Pt3TeS3Se2 (space group P3m1) was studied in HSE06+D3(BJ) (remark: doubtful: it relaxed to a cell whose proportions differ from the given one's by over 8%), where its density of states N(E) averaged over approximately EF ± 0.4 eV equals 0.179 states/eV per atom.
Within DFT-r2SCAN, Sr5Co2N4 (space group P4/ncc) is found to have a closest Co–N contact distance of 1.79 angstrom and a closest Sr–N contact distance of 2.56 angstrom.
Within RPA+ on HSE06's orbitals, Zn_i diffusion in zinc-blende cadmium telluride (q=+2) (remark: this method missed its lab check) is found to have an energy barrier for migration in three dimensions of 0.77 eV.
Within DFT-r2SCAN, the BaZr2F10(010) surface (space group C2/c) is found to have a γ_surf of 0.36 J/m².
Within DFT-HSE06, TlCrWO6 (space group P312) is found to have a theoretical smallest valence-to-conduction band separation at the same k-point of 2.18 eV and a theoretical band gap with SOC of 2.05 eV.
RbHgAlF6 (space group P312) was studied in r2SCAN shifted to the HSE06 gap, where its n∞ equals 1.43, its ε_inf equals 2.06, its n at 589 nm equals 1.44, its long-wavelength birefringence equals 0.037, its Δn(589 nm) equals 0.040 and its Vd equals 62.
the Ru4Pt(10-10) surface (space group P63/mmc) (4.7 Å film) was studied in DFT-PBEsol, where its theoretical VBM–CBM gap equals 0.00 eV.
ordered Hg0.5Cd0.5Te (space group R3m) was studied in r2SCAN+rVV10, where its linear pressure coefficient of Eg equals 57.9 meV/GPa, its theoretical band-gap deformation potential dE_g/d ln V equals -2.49 eV, its theoretical direct-gap volume deformation potential aV equals -2.49 eV and its bulk modulus (K) equals 43.0 GPa.
Within SevenNet-0 (machine-learned potential), SnPbGe3Si3 (space group Pm) is found to have a bulk modulus B0 of 55 GPa.
Within DFT-r2SCAN, the Be3Al2C3(11-1) surface (space group Cm) (remark: may be polar) is found to have a γ_surf of 1.78 J/m².
Within DFT-HSE06, Rb2ZrBr4F2 (space group C2/m) is found to have a theoretical VBM–CBM gap of 3.92 eV.
Pd7GeP2 (space group I4/mmm) was studied in DFT-r2SCAN, where its spectral reflectance R(λ) at 450 nm equals 48 %, its spectral reflectance R(λ) at 550 nm equals 58 %, its spectral reflectance R(λ) at 633 nm equals 60 % and its spectral reflectance R(λ) at 650 nm equals 61 %.